First-principles data

Q: What does r2SCAN give for Ba$_{2}$ClF$_{7}$Zn$_{2}$ (space group P2$_{1}$/m, monoclinic)?
A: The conventional cell volume (24 atoms) is 379.4 Å³.